First-principles data

CaZrGeO5 (P-1)
functional: the study of doping limits (r2SCAN, against HSE06's band edges)
n-type doping limit below the conduction-band bottom: 1.27 eV
p-type doping limit above the valence-band top: 1.63 eV

Ba2BiInS5 (Cmc21)
functional: the study of doping limits (r2SCAN, against HSE06's band edges)
n-type doping limit below the conduction-band bottom: 0.43 eV

ZnTe (F-43m)
functional: the study of doping limits (r2SCAN+rVV10, against HSE06's band edges)
n-type doping limit below the conduction-band bottom: 0.52 eV
p-type doping limit above the valence-band top: -0.62 eV
lower doping limit: -0.62 eV